DFT results

* Be4Te3Se (P-4m2), interstitial Be: DD-RSH-CAM (remark: further charges may be stable) (+2/+1) double donor level above the valence band 1.49 eV, (+2/+1) double donor level below the conduction band 1.42 eV, (+1/0) donor level above the valence band 1.98 eV, (+1/0) donor level below the conduction band 0.93 eV
* indium phosphide InP, interstitial F: DD-RSH-CAM (+1/-1) transition level above the valence band 0.38 eV, (+1/-1) transition level below the conduction band 1.08 eV
* monoclinic ZrO2 (P21/c), Ca on Zr's site next to Cl on O's site: PBE0 (-1/-2) double acceptor level above the valence band 5.46 eV
* hexagonal lanthanum copper tin selenide La3CuSnSe7 (P6_3), Cu monovacancy: r2SCAN+rVV10 with HSE06 band edges (remark: further charges may be stable) (0/-1) acceptor level above the valence band 0.16 eV, (0/-1) acceptor level below the conduction band 2.02 eV